Calculated properties

## PtYAs (P63/mmc)
r2SCAN meta-GGA results
plasma frequency along the a axis: 2.8 eV
plasma frequency ωp along c: 3.5 eV

## amorphous silicon-carbon-nitrogen-hydrogen (29 at.% Si, 36 at.% C, 9 at.% N and 26 at.% H, 1.934 g/cm3)
r²SCAN+rVV10 results
remark: a learned potential made the glass; this method failed its lab check; its conductivities tend to be low
vibrational thermal conductivity at 100 K in the Allen–Feldman model: 0.297 W/(m·K)
vibrational thermal conductivity at 150 K in the Allen–Feldman model: 0.444 W/(m·K)
vibrational thermal conductivity at 200 K in the Allen–Feldman model: 0.551 W/(m·K)
vibrational thermal conductivity at 250 K in the Allen–Feldman model: 0.627 W/(m·K)
vibrational thermal conductivity at 400 K in the Allen–Feldman model: 0.753 W/(m·K)
vibrational thermal conductivity at 500 K in the Allen–Feldman model: 0.794 W/(m·K)

## V4O13P2 (P1)
r²SCAN+U results
magnetic moment per atom: 0.21 μ_B/atom

## CeRhSiH (P4/nmm)
r2SCAN meta-GGA results
magnetic moment per atom: 0.00 μ_B/atom

## thenardite (Na2SO4)
RPBE results
heat of formation: -1.67 eV/atom
expt.: formation enthalpy -1384.5 kJ/mol (298 K)

## Ni5Ta (F-43m), +2.4% uniaxial strain along [111]
PET-MAD-S 1.6 (machine-learned potential) results
lowest q = 0 optical phonon frequency ν_opt (minus sign if imaginary): 95.08 1/cm

## Pr5Ge3C (P63/mcm)
r2SCAN meta-GGA results
electric field gradient Vzz at Ge: 10.0 ×10²¹ V/m²
ηQ(Ge): 0.11
unsigned quadrupole coupling constant (QCC) of Ge: 47.5 MHz
highest pure quadrupole resonance frequency of germanium: 7.90 MHz
electric field gradient Vzz at C: -1.26 ×10²¹ V/m²
ηQ(C): 0.00

## Cu7Ag (P4/mmm)
r2SCAN meta-GGA results
lightness (L*): 86
redness (a*): 1

## RhNb2Ta (Ama2)
r2SCAN meta-GGA results
mean imaginary part of the interband dielectric function from 800 to 2500 nm: 65

## Sr5Ba2Sb3O2 (I4/mmm)
r²SCAN+rVV10 results
average QTAIM atomic volume of Ba: 32.6 Å³
average QTAIM atomic volume of Sr: 19.6 Å³
average QTAIM atomic volume of Sb: 54.7 Å³
average QTAIM atomic volume of O: 17.3 Å³

## Ima2 Sr2In2O5(100) on Fd-3m Ge(110)
r²SCAN+rVV10 results
shortest nearest-neighbor distance across the interface: 1.79 Å

## Ni12K2As7 (P-6)
r2SCAN meta-GGA results
ε2^inter(3 eV): 8.9
ε2^inter(5 eV): 6.3

## Al2Mg2BaN4 (Cm)
r2SCAN meta-GGA results
electron density-of-states effective mass: 1.1 m_e
Nc at 300 K: 2.8e+19 cm^-3
energy separation between the two lowest conduction bands: 0.30 eV
effective mass of a hole (m*h): 1.5 m_e
mdh*: 2.4 m_e
VB effective density of states at 300 K: 9e+19 cm^-3

## Cd2Br3F (C2/m)
r²SCAN+rVV10 results
electric field gradient Vzz at F: -6.21 ×10²¹ V/m²
ηQ(F): 0.19

## Ni2Y2LaB2N3 (I4/mmm)
r2SCAN meta-GGA results
La 5d partial density of states at the Fermi level per eV per La atom: 0.20
La 4f partial density of states at the Fermi level per eV per La atom: 0.038
Y 4d partial density of states at the Fermi level per eV per Y atom: 0.40
Ni 3d partial density of states at the Fermi level per eV per Ni atom: 0.44
B 2p partial density of states at the Fermi level per eV per B atom: 0.23
N 2p partial density of states at the Fermi level per eV per N atom: 0.099

## Sc14LiNa6As7S14 (P-3)
r²SCAN+rVV10 results
heat of formation: -1.88 eV/atom